## Ag3 Er7 Os4 (space group P4/mmm)
r²SCAN results
remark: 4f moments left out
total magnetic moment: 0.00 μB/formula unit

## A15 Nb3Pb (space group Pm-3n)
r2SCAN0 results
total magnetic moment: 0.71 μB/formula unit

## Rb2AgPuBr6 (space group P21/c)
r2SCAN+U results
total magnetic moment: 5.0 μB/formula unit

## Au1 Mn2 Ni1 Sb2 (space group R3m)
PBE results
total magnetic moment: 8.93 μB/formula unit

## Ir1 O7 Sc3 (space group C2221)
r²SCAN results
total magnetic moment: 0.00 μB/formula unit

## LiAgNb2O6 (space group R3)
r2SCAN+rVV10 results
total magnetic moment: 0.00 μB/formula unit

## Lu7SbSe7 (space group F-43m)
r²SCAN results
total magnetic moment: 0.00 μB/formula unit

## iron(III) arsenate (FeAsO4) (space group I41md)
PBEsol results
remark: other calculations of this phase find no net moment
total magnetic moment: 1.00 μB/formula unit

## Al5 La2 Sc4 (space group I4/mmm)
r²SCAN results
total magnetic moment: 0.00 μB/formula unit

## Nb2 Rh3 Zr3 (space group P63/mcm)
PBE results
total magnetic moment: 0.00 μB/formula unit

## Si6 Ta3 V7 (space group P-62m)
PBE results
total magnetic moment: 0.00 μB/formula unit

## Te4 Y5 Zn1 (space group I4/m)
r²SCAN results
total magnetic moment: 0.00 μB/formula unit

## Ge3 In2 Sb2 (space group P3)
r2SCAN+rVV10 results
total magnetic moment: 0.00 μB/formula unit

## cobalt(II) orthosilicate (Co2SiO4) (space group Pnma)
LDA results
remark: in its own antiferromagnetic order
total magnetic moment: 0.00 μB/formula unit

## Bi1 Sb1 Te2 Tl1 (space group R-3m)
r2SCAN+rVV10 results
total magnetic moment: 0.00 μB/formula unit

## Li1 Pt6 Zn2 (space group P42/mnm)
r²SCAN results
total magnetic moment: 0.00 μB/formula unit

## Au4 Hg1 Mg1 O8 (space group P2/c)
r²SCAN results
total magnetic moment: 0.00 μB/formula unit

## Co1 Mn1 Ni1 Pt1 (space group Pmmm)
PBEsol results
remark: another spin order may be lower
total magnetic moment: 5.48 μB/formula unit

## Br2 Cs3 Ge1 I3 (space group Amm2)
r2SCAN+rVV10 results
total magnetic moment: 0.00 μB/formula unit

## CsPt4Ge4 (space group I4/m)
r²SCAN results
total magnetic moment: 0.00 μB/formula unit

## Ge4 O9 Sr1 (space group P321)
HSE06 results
total magnetic moment: 0.00 μB/formula unit

## Cr1 Ga1 Nb1 O6 (space group P42nm)
r2SCAN+U results
total magnetic moment: 2.00 μB/formula unit

## F6 Ge2 Te1 Ti1 (space group P1)
r2SCAN+D4 results
total magnetic moment: 0.00 μB/formula unit

## beta-niobium subnitride
PBEsol results
total magnetic moment: 0.00 μB/formula unit